crystal & space group & theory & result \\
\hline
tetragonal LaRuPtGe$_2$ & No. 129 & DFT-r2SCAN & states at Fermi level with spin-orbit coupling 0.42 per eV per atom \\
AuGeSe3 & C2/m & r2SCAN+rVV10 & states at Fermi level with spin-orbit coupling 0.40 per eV per atom \\
Hf4ZrCo5 & P4/mmm & DFT-r2SCAN & states at Fermi level with spin-orbit coupling 0.43 per eV per atom; cohesive energy with spin-orbit coupling 5.68 eV/atom \\
tetragonal LaAm$_4$N$_5$ & No. 87 & DFT-r2SCAN & states at Fermi level with spin-orbit coupling 0.98 per eV per atom \\
rhombohedral RuRh$_2$Pt & No. 166 & DFT-r2SCAN & states at Fermi level with spin-orbit coupling 0.94 per eV per atom; cohesive energy with spin-orbit coupling 5.46 eV/atom \\
monoclinic Na$_2$Mn$_2$VTe$_6$ & No. 12 & r2SCAN+rVV10 & states at Fermi level with spin-orbit coupling 0.42 per eV per atom \\
tetragonal PtAl$_4$B & No. 141 & DFT-r2SCAN & states at Fermi level with spin-orbit coupling 0.29 per eV per atom; cohesive energy with spin-orbit coupling 4.77 eV/atom \\
Ti2VPt5 & Ibam & DFT-r2SCAN & states at Fermi level with spin-orbit coupling 0.68 per eV per atom; cohesive energy with spin-orbit coupling 5.83 eV/atom \\
ScNiPt2 & P4/mmm & DFT-r2SCAN & states at Fermi level with spin-orbit coupling 0.49 per eV per atom; cohesive energy with spin-orbit coupling 5.63 eV/atom \\
tetragonal LiTaH$_4$ & No. 123 & DFT-r2SCAN & states at Fermi level with spin-orbit coupling 0.05 per eV per atom; cohesive energy with spin-orbit coupling 3.35 eV/atom \\
orthorhombic AgSn$_3$Se$_4$ & No. 65 & r2SCAN+rVV10 & states at Fermi level with spin-orbit coupling 0.41 per eV per atom \\
Rh7Pt4Ga & P-1 & DFT-r2SCAN & states at Fermi level with spin-orbit coupling 1.22 per eV per atom \\
tetragonal Sr$_2$Pt$_4$AgGe$_3$ & No. 115 & DFT-r2SCAN & states at Fermi level with spin-orbit coupling 0.47 per eV per atom \\
cubic TiTaNb$_2$ & No. 216 & DFT-r2SCAN & states at Fermi level with spin-orbit coupling 1.42 per eV per atom; cohesive energy with spin-orbit coupling 6.17 eV/atom \\
In4PbBi3 & I4/mcm & r2SCAN+rVV10 & states at Fermi level with spin-orbit coupling 0.43 per eV per atom \\
SrPd3Te & I4mm & DFT-r2SCAN & states at Fermi level with spin-orbit coupling 0.75 per eV per atom \\
hexagonal YbZnIn & No. 194 & DFT-r2SCAN & states at Fermi level with spin-orbit coupling 1.12 per eV per atom \\
V2IrPt5 & Amm2 & DFT-r2SCAN & states at Fermi level with spin-orbit coupling 0.97 per eV per atom; cohesive energy with spin-orbit coupling 5.63 eV/atom \\
rhombohedral Tl$_8$HgS$_4$ & No. 166 & r2SCAN+rVV10 & states at Fermi level with spin-orbit coupling 0.006 per eV per atom \\
Pt7InB2 & C222 & DFT-r2SCAN & states at Fermi level with spin-orbit coupling 0.41 per eV per atom \\
tetragonal RaGa$_2$Po$_4$ & No. 97 & r2SCAN+rVV10 & states at Fermi level with spin-orbit coupling 0.05 per eV per atom \\
cubic Tl$_2$CrCl$_6$ & No. 225 & r2SCAN+U+rVV10 & states at Fermi level with spin-orbit coupling 0.39 per eV per atom \\
orthorhombic YAuGeTe$_3$ & No. 63 & r2SCAN+rVV10 & states at Fermi level with spin-orbit coupling 0.13 per eV per atom \\
tetragonal Sr$_2$Mn$_3$Bi$_2$O$_2$ & No. 139 & DFT-r2SCAN & states at Fermi level with spin-orbit coupling 0.18 per eV per atom \\